Task: estimate the r2SCAN+rVV10 result for CaGa2Br4 (space group C2/m).
Answer: minimum calcium–bromine bond distance d_min 2.88 angstrom and minimum gallium–bromine bond distance d_min 2.92 angstrom

Q: What does r²SCAN give for tetragonal Ag1 Mg1 Sn1 (space group I4/mmm, No. 139)?
A: The minimum magnesium–silver bond distance d_min is 2.83 angstrom and the Sn–Sn nearest-neighbor distance is 3.02 angstrom.

Task: estimate the r2SCAN+rVV10 result for tetragonal Na2 Rb1 S4 V1 (space group I-42m, No. 121).
Answer: minimum vanadium–sulfur bond distance d_min 2.15 angstrom, minimum sodium–sulfur bond distance d_min 2.75 angstrom and minimum rubidium–sulfur bond distance d_min 3.45 angstrom

Q: What does r²SCAN give for cubic Pd1 Pt1 Sc1 Ti1 (space group F-43m, No. 216)?
A: The minimum scandium–palladium bond distance d_min is 2.79 angstrom, the minimum scandium–platinum bond distance d_min is 2.79 angstrom and the minimum titanium–palladium bond distance d_min is 2.79 angstrom.

Task: estimate the r²SCAN result for tetragonal Al4 Ba1 Rh1 Si2 (space group P4/mmm, No. 123).
Answer: Si–Si nearest-neighbor distance 2.47 angstrom, minimum rhodium–aluminum bond distance d_min 2.54 angstrom and minimum barium–silicon bond distance d_min 3.27 angstrom

Q: What does r²SCAN give for monoclinic Fe2 Ni5 Pt4 (space group C2/m, No. 12)?
A: The minimum iron–nickel bond distance d_min is 2.46 angstrom and the minimum nickel–platinum bond distance d_min is 2.54 angstrom.

Q: What does r²SCAN give for tetragonal Na5 Ni1 O2 S1 (space group P4/mmm, No. 123)?
A: The minimum nickel–oxygen bond distance d_min is 1.76 angstrom, the minimum sodium–oxygen bond distance d_min is 2.25 angstrom and the minimum sodium–sulfur bond distance d_min is 3.00 angstrom.

Q: What does r²SCAN give for cubic Ag1 Au2 Sn1 (space group Fm-3m, No. 225)?
A: The minimum gold–silver bond distance d_min is 2.93 angstrom and the minimum gold–tin bond distance d_min is 2.93 angstrom.

Q: What does r²SCAN give for orthorhombic Ca5 Ga2 (space group Ibam, No. 72)?
A: The minimum calcium–gallium bond distance d_min is 3.06 angstrom.

Q: What does r2SCAN+rVV10 give for orthorhombic Bi1 Cs1 Rb1 Tl1 (space group Imm2, No. 44)?
A: The minimum thallium–bismuth bond distance d_min is 3.07 angstrom and the minimum cesium–rubidium bond distance d_min is 3.83 angstrom.

Task: estimate the r2SCAN+U+rVV10 result for cubic Cl6 Cs2 Hg1 Mn1 (space group Fm-3m, No. 225).
Answer: minimum manganese–chlorine bond distance d_min 2.52 angstrom, minimum mercury–chlorine bond distance d_min 2.66 angstrom and minimum cesium–chlorine bond distance d_min 3.66 angstrom

Task: estimate the r²SCAN result for tetragonal Re1 V6 W1 (space group P4/mmm, No. 123).
Answer: minimum vanadium–rhenium bond distance d_min 2.60 angstrom, V–V nearest-neighbor distance 2.60 angstrom and minimum vanadium–tungsten bond distance d_min 2.62 angstrom

Q: What does r²SCAN give for Ca2CuAl3 (space group P63/mmc)?
A: The minimum copper–aluminum bond distance d_min is 2.71 angstrom and the minimum calcium–aluminum bond distance d_min is 3.18 angstrom.

Task: estimate the r2SCAN+U+rVV10 result for SnMoO2 (space group P2/c).
Answer: minimum molybdenum–oxygen bond distance d_min 2.14 angstrom and minimum tin–oxygen bond distance d_min 2.28 angstrom

Task: estimate the r²SCAN result for PaFe4P12 (space group Im-3).
Answer: minimum iron–phosphorus bond distance d_min 2.22 angstrom and minimum protactinium–phosphorus bond distance d_min 2.96 angstrom

Task: estimate the r²SCAN result for tetragonal La2 P4 Zn1 (space group P-4m2, No. 115).
Answer: minimum zinc–phosphorus bond distance d_min 2.41 angstrom, P–P nearest-neighbor distance 2.72 angstrom and minimum lanthanum–phosphorus bond distance d_min 2.98 angstrom

Q: What does r2SCAN+rVV10 give for trigonal Na1 Te3 (space group P-3c1, No. 165)?
A: The Te–Te nearest-neighbor distance is 2.82 angstrom and the minimum sodium–tellurium bond distance d_min is 3.15 angstrom.

Task: estimate the r²SCAN result for orthorhombic Ga1 Mg2 N4 Sb1 (space group Pmn2_1, No. 31).
Answer: minimum gallium–nitrogen bond distance d_min 1.95 angstrom, minimum antimony–nitrogen bond distance d_min 1.98 angstrom and minimum magnesium–nitrogen bond distance d_min 2.06 angstrom

Task: estimate the r2SCAN+rVV10 result for rhombohedral Pr1 Rb1 Se2 (space group R-3m, No. 166).
Answer: minimum praseodymium–selenium bond distance d_min 3.00 angstrom and minimum rubidium–selenium bond distance d_min 3.44 angstrom

Task: estimate the r2SCAN+rVV10 result for trigonal Ag1 Br6 Li1 Pu1 (space group P-31c, No. 163).
Answer: minimum lithium–bromine bond distance d_min 2.73 angstrom, minimum plutonium–bromine bond distance d_min 2.76 angstrom and minimum silver–bromine bond distance d_min 2.84 angstrom

Task: estimate the r2SCAN+rVV10 result for trigonal K1 Rb1 Sb2 Sn2 (space group P3m1, No. 156).
Answer: minimum tin–antimony bond distance d_min 2.91 angstrom, minimum potassium–antimony bond distance d_min 3.53 angstrom and minimum rubidium–antimony bond distance d_min 3.64 angstrom

Q: What does r²SCAN give for tetragonal Au1 Ba1 Ga1 Ge2 (space group I-4m2, No. 119)?
A: The Ge–Ge nearest-neighbor distance is 2.59 angstrom, the minimum gold–germanium bond distance d_min is 2.68 angstrom, the minimum gallium–germanium bond distance d_min is 2.68 angstrom and the minimum barium–gold bond distance d_min is 3.51 angstrom.

Q: What does r²SCAN give for cubic beryllium monoxide (BeO) (space group F-43m, No. 216)?
A: The minimum beryllium–oxygen bond distance d_min is 1.64 angstrom.

Task: estimate the r2SCAN+U+rVV10 result for monoclinic Fe2 I8 Rb1 Tl1 (space group C2/m, No. 12).
Answer: minimum iron–iodine bond distance d_min 2.54 angstrom, minimum thallium–iodine bond distance d_min 3.50 angstrom and minimum rubidium–iodine bond distance d_min 3.63 angstrom

Q: What does r²SCAN give for Sc4Co3Pt (space group R-3m)?
A: The minimum scandium–cobalt bond distance d_min is 2.69 angstrom and the minimum scandium–platinum bond distance d_min is 2.78 angstrom.

Q: What does r²SCAN give for tetragonal Ca2 Ge3 Pt4 Ti1 (space group P-4m2, No. 115)?
A: The minimum platinum–germanium bond distance d_min is 2.45 angstrom, the minimum titanium–platinum bond distance d_min is 2.57 angstrom and the minimum calcium–germanium bond distance d_min is 3.11 angstrom.

Q: What does r²SCAN give for orthorhombic Ir5 V2 W1 (space group Pbam, No. 55)?
A: The minimum vanadium–iridium bond distance d_min is 2.67 angstrom and the minimum tungsten–iridium bond distance d_min is 2.70 angstrom.

Q: What does r²SCAN give for monoclinic C4 Sc3 Ta2 (space group C2/m, No. 12)?
A: The minimum tantalum–carbon bond distance d_min is 2.10 angstrom and the minimum scandium–carbon bond distance d_min is 2.25 angstrom.

Q: What does r²SCAN give for LaSc2Au3 (space group P4/mmm)?
A: The minimum scandium–gold bond distance d_min is 2.86 angstrom and the minimum lanthanum–gold bond distance d_min is 3.31 angstrom.

Task: estimate the r²SCAN result for orthorhombic Ir1 N1 Ta3 (space group Cmcm, No. 63).
Answer: minimum tantalum–nitrogen bond distance d_min 2.14 angstrom and minimum tantalum–iridium bond distance d_min 2.70 angstrom

Task: estimate the r²SCAN result for CaMgIr4 (space group F-43m).
Answer: Ir–Ir nearest-neighbor distance 2.62 angstrom, minimum calcium–iridium bond distance d_min 3.08 angstrom and minimum magnesium–iridium bond distance d_min 3.08 angstrom

Q: What does r²SCAN give for Hf2WAu (space group P4/mmm)?
A: The minimum hafnium–tungsten bond distance d_min is 2.85 angstrom and the minimum hafnium–gold bond distance d_min is 2.96 angstrom.